Simulation summary

We ran r²SCAN+U on MoSbO5 (No. 14) and found that its distance to the next valence band of its spin is 0.00 eV.
We ran r²SCAN+rVV10 on CeHgBr6 (P-31m) and found that its volume is 33.5 Å³/atom.
When a Sr2B2O5(001)/CdZnTe2(100) [zincblende (110)] junction is calculated with r²SCAN+rVV10 with HSE06 band edges, the valence offset (film less substrate) is -2.16 eV and the conduction offset (film less substrate) is 2.48 eV.
We ran r²SCAN+rVV10 on tetragonal YSi2(103) grown on InS(010) and found that its shortest distance across is 2.20 Å and its interface dipole is -1.51 eV.
We ran r²SCAN on CuIr2Ba (No. 160) and found that its formation energy is -0.23 eV/atom.
We ran r²SCAN on SnIr2Y6 (No. 71) and found that its unscreened plasma energy of free electrons is 1.70 eV, its least unscreened plasma energy over polarisations is 1.41 eV, its lowest plasmon is 13.14 eV, its sunlight absorbed by an opaque piece is 47 %, its daylight through a 10 nm film is 26 % and its width of hyperbolic range is 0.00 eV.
We ran r²SCAN+U on IrCoLa2O6 (No. 14) and found that its hole mass (at 27° from the normal to the bc plane) is 5.3 m_e, its hole mass (along b) is 6.2 m_e and its hole mass (at 27° from c) is 12 m_e.
We ran r²SCAN on NbCoTlSe3 (No. 11) and found that its energy above hull is 20 meV/atom, its cohesive energy is 4.15 eV/atom, its density is 7.06 g/cm³ and its formation energy with spin-orbit coupling is -0.653 eV/atom.